crystal & space group & method & formation energy per atom [eV/atom] \\
\hline
KCuZrTeSe2 & C2/m & r2SCAN & -1.2 \\